Simulation summary

Formula; Symmetry; Method; Refractive index at 589 nm (E ⊥ c); Refractive index nc at 589 nm
BaCa2MgSi2O8; P-3m1; r²SCAN shifted to the HSE06 gap; 1.75; 1.80